| Compound | Theory | Interlayer spacing at the contact [angstrom] | WF of the contact [eV] | ΔE_vac on adding the sheet [eV] |
|---|---|---|---|---|
| 1L WSe₂/CuZn (110) interface | r2SCAN+rVV10 | 2.68 | 4.80 | -0.650 |